According to r²SCAN, hexagonal ZnNiLa [P6̄2m] has an ε_2 at 0.5 eV excluding the intraband (Drude) term of 92, an ε_2 at 0.75 eV excluding the intraband (Drude) term of 58, an ε_2 at 1 eV excluding the intraband (Drude) term of 34, an ε_2 at 1.25 eV excluding the intraband (Drude) term of 36, an ε_2 at 1.5 eV excluding the intraband (Drude) term of 23 and an ε_2 at 2 eV excluding the intraband (Drude) term of 22.
At the r²SCAN level, orthorhombic InNd₂N₃ [Pnma] shows a K_0 of 139 GPa.
According to r²SCAN, monoclinic CuKP₂O₆ [C2/c] has a valence-band hole effective mass at an angle of 13° to a of 50 mₑ.
According to r²SCAN, a neutral O vacancy (VO) in rhombohedral Ir₃RhBiPb₃O₁₄ [R3̄m] has a vacancy-induced change in total magnetic moment of 0.00 μ_B.
According to r2SCAN with HSE06 band edges, the SiGe(110)–MgAg interface (remark: this method failed its lab check) has an n-type Schottky barrier of 0.71 eV and a p-type Schottky barrier of 0.33 eV.
According to r2SCAN with HSE06 band edges, a Si atom occupying an As lattice site (SiAs) in orthorhombic Ag₃AsS₄ [Pmn2₁] has an ε(0/−) − E_v of 0.12 eV and an E_c − ε(0/−) of 1.44 eV.
At the r2SCAN + SOC level, tetragonal Pt₃Ni₄Ti [I4/mmm] shows a Ti orbital moment for magnetization along the c axis of -0.004 μ_B, a Ni orbital moment for magnetization along the c axis of 0.005 μ_B, an orbital magnetic moment of titanium with spins along the a axis of -0.001 μ_B and an orbital magnetic moment of nickel with spins along the a axis of -0.004 μ_B.
According to r²SCAN, orthorhombic Au₂Pd₃Ge [Cmmm] has a colour parameter L* of 80, a CIELAB a* of 0.00, a b* of 7 and a CIELAB chroma C* of 7.
According to r2SCAN+rVV10, trigonal Li₂PoBr₆ [P3̄1m] has an exfoliation energy normalised by in-plane area of 11.4 meV/Å², an exfoliation energy of 51 meV per atom and an exfoliation energy for a more favorable stacking order of 11.6 meV/Å².
At the GGA-PBEsol level, neutral antisite Hf on the Pd sublattice (HfPd) in cubic PdIrHfSc [F4̄3m] (32-atom host supercell) shows a density of states within about 0.4 eV of the Fermi energy of 0.771 states/eV per atom.
At the r²SCAN level, tetragonal RuFeMn₂(1 1 2) [I4/mmm] shows a work function φ of 4.68 eV.
According to r²SCAN, monoclinic GaK₃F₆ [P2₁/c] has an energy above hull (E_hull) of 0.0 meV per atom, an atomisation energy per atom of 4.13 eV/atom and a ρ of 3.10 g/cm³.
At the r2SCAN+rVV10 level, monoclinic NbCl₄ [C2/m] shows a ratio of bulk to shear moduli (K/G) of 1.77, a longitudinal wave speed c_L of 3.24 km/s, a transverse elastic wave velocity v_t of 1.84 km/s, a mean acoustic wave velocity of 2.05 km/s, a Debye temperature T_D of 210 K and a theoretical minimum κ_L of 0.46 W/(m·K).
According to PET-OMat-S (machine-learned potential), InSnSb [F-43m] has a formation energy per atom of 0.20 eV/atom.
At the RPA@r2SCAN level, orthorhombic TaTi₂Si₃ [Cmmm] shows a formation energy per atom of -0.37 eV/atom.
At the r²SCAN level, monoclinic Ga₃AuCa₂ [Cm] shows an unscreened Drude plasma energy of 4.02 eV, a lowest unscreened intraband plasma energy over electric-field directions of 3.46 eV, a position of the lowest plasmon resonance of 12.78 eV, a localized surface plasmon resonance quality factor −ε_1/ε_2 at 633 nm of 0.01, an opaque-surface solar absorptance α_sol of 43 % and a visible transmittance T_vis at a film thickness of 10 nm of 21 %.
According to r²SCAN, monoclinic Fe₅Ti₃As₄ [Pm] has a 3d-projected local density of states at the Fermi level per eV per titanium atom of 0.69, a 3d-projected local density of states at the Fermi level per eV per iron atom of 0.48, a 4s-projected local density of states at the Fermi level per eV per arsenic atom of 0.007 and a 4p-projected local density of states at the Fermi level per eV per arsenic atom of 0.058.
At the r²SCAN level, monoclinic CaSe₃ [Pc] shows a frequency of the lowest Γ-point optical mode (negative values denote imaginary frequencies) of 54.17 cm-1.
At the r2SCAN+U+rVV10 and HSE06 level, tetragonal NiCs₂O₂ [I4/mmm] shows an ε_s of 7.3.
According to TM, a neutral Ga vacancy (VGa) (next to 3 Al and 9 Ga) in hexagonal AlGa₃Ag [P6₃mc] (40-atom host supercell) has a density of states within about 0.4 eV of the Fermi energy of 0.355 states/eV per atom.
At the PET-OMat-S (machine-learned potential) level, trigonal SnNi₆Sb [P3̄m1] (2/2 superlattice) shows a formation energy per atom of -0.16 eV/atom.
According to HSE06, cubic FeBiSrBaO₆ [F4̄3m] has a calculated bandgap of 1.29 eV.
At the HSE06+D3(BJ) level, a neutral S vacancy (next to 2 Pt and 1 V) in VPtS4 [C2/m] (36-atom cell) shows a density of states within about 0.4 eV of the Fermi energy of 0.073 states/eV per atom, a spin polarization P close to the Fermi level of 25.49 %, a total spin magnetic moment of the cell of 6.004 μ_B and a largest single-site spin moment (m_max) of 1.471 μ_B.
At the r2SCAN+rVV10 level, cubic LiI shows an ε_s of 13.7. When it is measured, the static permittivity is 16.85.